formula & symmetry & theory & electronic mean free path ℓ at T = 300 K from r²SCAN, with any spin–orbit coupling correction included [nm] & ρ$_{ph}$(300 K) from r2SCAN with any SOC correction [micro-ohm cm] \\
\hline
CuZrSiAs & P4/nmm & phonons alone in r2SCAN, at 300 K & 18.5 & 17.58 \\